Calculated properties

HfTiRh2Si2 (Pmn21) | PET-OMat-S (machine-learned potential) | K$_0$: 182 GPa
ZrAuIn (#216) | DFT-LDA | K$_0$: 130 GPa
LaPdPtIn (#186) | r2SCAN meta-GGA | K$_0$: 99 GPa
VWO4 (Pbcn) | r2SCAN meta-GGA | K$_0$: 237 GPa
GaBr$_3$ (gallium bromide) (#14) | r2SCAN+rVV10 | K$_0$: 10 GPa
La$_3$Te$_2$S (#12) | r2SCAN+rVV10 | K$_0$: 66 GPa
Mg$_6$Ga$_3$Si$_2$Ge (#5) | DFT (PBEsol) | K$_0$: 59 GPa
Nb$_5$MoSn$_2$ (#115) | r2SCAN meta-GGA | K$_0$: 180 GPa
K$_2$Be(SO$_4$)$_2$·2H$_2$O (#14) | r2SCAN meta-GGA | K$_0$: 30 GPa
Ca$_2$AuSb (#225) | r2SCAN+rVV10 | K$_0$: 51 GPa
Y$_2$AgZn$_3$Ga$_4$ (#115) | r2SCAN meta-GGA | K$_0$: 88 GPa
ZrTaIr$_2$SnSb (#115) | r2SCAN meta-GGA | K$_0$: 178 GPa
ScMgIn (P63/mmc) | r2SCAN meta-GGA | K$_0$: 62 GPa
Ru$_2$NiSn$_3$ (#65), on the lattice of Fe2NiSn3 | DFT (PBEsol) | K$_0$: 223 GPa
K3Nb3O6(BO3)2 (P31m) | r2SCAN meta-GGA | K$_0$: 125 GPa
ordered Sr$_{0.5}$Ca$_{0.5}$TiO$_3$ (#26) | r2SCAN meta-GGA | K$_0$: 157 GPa
FeCoGe4 (I4/mcm) | r2SCAN meta-GGA | K$_0$: 117 GPa
NbMn$_4$Ga (#216) | r2SCAN meta-GGA | K$_0$: 116 GPa
W$_2$Si (#129) | r2SCAN meta-GGA | K$_0$: 280 GPa
BaMg2AgAu4 (R-3m) | r2SCAN meta-GGA | K$_0$: 60 GPa
MgHfO$_3$ (magnesium hafnate) (#161) | r2SCAN meta-GGA | K$_0$: 172 GPa
La$_2$Ni$_4$AlSi$_3$ (#115) | r2SCAN meta-GGA | K$_0$: 125 GPa
anosovite-type tritantalum pentanitride | r2SCAN meta-GGA | K$_0$: 260 GPa
Ca$_2$CoPt$_3$ (#166) | DFT (PBEsol) (remark: not the ground state) | K$_0$: 128 GPa
Ni$_5$Ga (#65) | r2SCAN meta-GGA | K$_0$: 206 GPa
Sr2ZnAsBi (Cmc21) | DFT (PBEsol) | K$_0$: 36 GPa
smithsonite (ZnCO3) (R-3c) | vdW-DF2, Reuss's bound, as under hydrostatic pressure | K$_0$: 104 GPa; vs experimental value: bulk modulus = 124 GPa
Cs$_2$MgP$_2$O$_6$ (#166) | r2SCAN+rVV10 | K$_0$: 80 GPa
CaPdPt2O6 (Cmmm) | r2SCAN meta-GGA | K$_0$: 202 GPa
KEuCr$_2$O$_8$ (#12) | r2SCAN meta-GGA | K$_0$: 20 GPa
Ba$_2$CaC$_6$O$_6$N$_6$ (#148) | r2SCAN meta-GGA | K$_0$: 59 GPa
Ti3VIr2 (P-3m1) | r2SCAN meta-GGA | K$_0$: 206 GPa